Computed values

At the MACE-MPA-0 (machine-learned potential) level, Cu2SiSeTe2 [Cmc21] shows a volume of the unit cell (24 atoms) of 597.0 Å³. At the MS2 level, AgLiTa2O6 [R3] shows a volume of the unit cell (hexagonal axes) of 344.9 Å³ and a number of formula units Z of 3. According to HSE06, WSnS2Te2 [C2] has a volume of the unit cell of 494.8 Å³, a number of formula units Z of 2 and a volume per atom of 41.23 Å³. At the vdW-DF-C09 level, AgCu2LaBi2 [P-3m1] shows a volume of the unit cell of 132.2 Å³, a number of formula units Z of 1 and a volume per atom of 22.04 Å³. At the SevenNet-l3i5 (machine-learned potential) level, SrRuFeB2 [I-4m2] shows a volume of the unit cell of 153.4 Å³ and a number of formula units Z of 2. At the r²SCAN level, Sc4Cu4Al4InSn3 [Immm] shows a volume of the unit cell (Z = 2) of 568.7 Å³. At the r²SCAN level, strontianite (strontium carbonate) shows a volume of the unit cell of 258.4 Å³ and a number of atoms in the cell of 20. According to PBEsol, SrMgAg2Si2 [P-3m1] has a volume of the unit cell of 120.9 Å³, a number of formula units Z of 1 and a volume per atom of 20.16 Å³. According to r2SCAN+U, magnesium metavanadate [C222] has a volume of the unit cell of 342.9 Å³ and a number of atoms in the cell of 18. At the PBE level, GaSb [Pa-3] shows a volume of the unit cell (16 atoms) of 438.2 Å³ and a volume per atom of 27.39 Å³. According to PBEsol, C14 CaMg2 has a volume of the unit cell (12 atoms) of 331.4 Å³. At the r2SCAN+rVV10 level, Ta7Se4S9 [R3] shows a volume of the unit cell (hexagonal axes, Z = 6) of 2323 Å³ and a volume per atom of 19.36 Å³.